We ran r2SCAN+rVV10 on BiS [Pnma] and found that its heat of formation is -0.26 eV/atom.
When tetragonal CuIr<sub>2</sub>Mo [No. 139] is calculated with MACE-MPA-0 (machine-learned potential), the heat of formation is -0.12 eV/atom.
When monoclinic K<sub>2</sub>PuTe<sub>4</sub>Th [No. 10] is calculated with r2SCAN+rVV10, the heat of formation is -1.45 eV/atom.
We ran r2SCAN+U+rVV10 on rhombohedral Br<sub>6</sub>K<sub>2</sub>MnSn [No. 148] and found that its heat of formation is -1.40 eV/atom.
We ran DFT-r2SCAN on hexagonal C<sub>2</sub>Ta [No. 191] and found that its heat of formation is 1.39 eV/atom.
We ran r2SCAN+rVV10 on monoclinic AgAsMo<sub>2</sub>S<sub>3</sub> [No. 6] and found that its heat of formation is -0.60 eV/atom.
We ran r2SCAN+D3(BJ) on rhombohedral IGZO (InGaZnO<sub>4</sub>) [No. 160] and found that its heat of formation is -1.91 eV/atom.
When rhombohedral Hf<sub>2</sub>LaNaO<sub>6</sub> [No. 146] is calculated with DFT-PBEsol, the heat of formation is -3.37 eV/atom.
When orthorhombic Ag<sub>12</sub>AuIn<sub>3</sub> [No. 42] is calculated with N12 (remark: doubtful: it includes the strain energy of another functional's geometry), the heat of formation is -0.06 eV/atom.
When tetragonal CuF<sub>6</sub>HgK<sub>2</sub> [No. 87] is calculated with DFT-r2SCAN, the heat of formation is -2.27 eV/atom.
We ran PET-MAD-S 1.6 (machine-learned potential) on monoclinic As<sub>2</sub>In<sub>5</sub>N<sub>2</sub>Sb [No. 8] and found that its heat of formation is -0.06 eV/atom.
When Sr2MnNbO6 [I4/m] is calculated with r2SCAN+U, the heat of formation is -3.01 eV/atom.
When LuY5Cu6Ge6 [P3m1] (no spin) is calculated with r2SCAN+rVV10, the heat of formation is -0.77 eV/atom.
We ran DFT-r2SCAN on Mg3Si2 [P4/mbm] and found that its heat of formation is -0.06 eV/atom.
We ran B3LYP on triclinic AgCoF<sub>6</sub> [No. 2] and found that its heat of formation is -1.66 eV/atom.
We ran DFT-r2SCAN on Ba3Gd2MoO9 [C2/c] and found that its heat of formation is -3.13 eV/atom.